Computed values

Calculations on CdZn3Ni4Pd2Pt2O16 (C2, No. 5) with r2SCAN+U yield a MFP above which phonons contribute half of κ$_{L}$ at 300 K from the Boltzmann transport equation with r²SCAN+U of 236.8 nm, a relative weight of four-phonon processes in the scattering of heat-conducting phonons at 300 K (r2SCAN+U Boltzmann transport) of 3.5 % and a proportion of r2SCAN+U κ$_{lat}$ remaining with grain-boundary scattering in 50 nm grains at 300 K of 26 %.
With r2SCAN+U, we obtain for Ni$_{11}$Zn$_{2}$O$_{13}$ (Immm, No. 71) a MFP above which phonons contribute half of κ$_{L}$ at 300 K from the Boltzmann transport equation with r²SCAN+U of 183.1 nm and a relative weight of four-phonon processes in the scattering of heat-conducting phonons at 300 K (r2SCAN+U Boltzmann transport) of 6.3 %.